With DFT-PBEsol, we obtain for tetragonal NiOsAl2 [P4/mmm, No. 123] a coefficient of linear expansion at room temperature averaged over the three principal axes of 8.373 ×10⁻⁶ K⁻¹, a Grüneisen constant γ at room temperature of 1.838, a heat capacity C_p at room temperature of 90.20 J/(mol K) and an entropy (298.15 K) of 101.56 J/(mol K).